We ran MS1 on YNi4Ge (space group Cmmm) and found that its volume of the unit cell (Z = 2) is 163.5 Å³ and its volume per atom is 13.62 Å³.
When monoclinic AlAs3Ga2 (space group Cm) is calculated with PET-OMat-S (machine-learned potential), the volume of the unit cell (Z = 2) is 284.7 Å³ and the volume per atom is 23.72 Å³.
We ran SCAN+rVV10 on monoclinic AsP2Sb (space group Cm) and found that its volume of the unit cell is 612.4 Å³ and its number of formula units Z is 6.
We ran MACE-MPA-0 (machine-learned potential) on orthorhombic CdHg2S2Te2Zn (space group Amm2) and found that its volume of the unit cell is 478.2 Å³ and its number of atoms in the cell is 16.
When RhZn13 (space group C2/m) is calculated with DFT (r2SCAN), the volume of the unit cell is 399.0 Å³ and the number of formula units Z is 2.
We ran DFT-PBEsol on AlC2Hf3 MAX phase and found that its volume of the unit cell (12 atoms) is 179.6 Å³.
When monoclinic SSeSr6Te4 (space group C2/m) is calculated with DFT (r2SCAN), the volume of the unit cell (Z = 2) is 832.6 Å³.
When tetragonal Pd15Sn4Te (space group P4/mmm) is calculated with DFT (r2SCAN), the volume of the unit cell (20 atoms) is 323.4 Å³.
We ran PET-OMat-S (machine-learned potential) on Fe5Co6Ga (space group Cmmm) and found that its volume of the unit cell is 278.4 Å³, its number of formula units Z is 2 and its volume per atom is 11.60 Å³.
We ran rev-vdW-DF2 on trigonal Al2NP (space group P-3m1) and found that its volume of the unit cell (4 atoms) is 47.35 Å³ and its volume per atom is 11.84 Å³.
We ran MS0 on rhombohedral C3Ti2V2 (space group R3m) and found that its volume of the unit cell (hexagonal axes, 21 atoms) is 223.1 Å³ and its volume per atom is 10.62 Å³.
When hexagonal iron telluride (space group P6_3/mmc) is calculated with DFT-PBEsol, the volume of the unit cell (4 atoms) is 69.21 Å³.
We ran r²SCAN+rVV10 on cubic thorium monotelluride (space group Fm-3m) and found that its volume of the unit cell is 250.3 Å³ and its number of formula units Z is 4.
We ran DFT-PBEsol on FeSi2 (space group Fmmm) and found that its volume of the unit cell is 288.5 Å³ and its number of atoms in the cell is 24.
When PtSiP2 (space group P-4m2) is calculated with DFT (LDA), the volume of the unit cell (4 atoms) is 71.23 Å³.
We ran PET-OMAD-S (machine-learned potential) on monoclinic AgAu3S2 (space group C2/m) and found that its volume of the unit cell (24 atoms) is 503.5 Å³.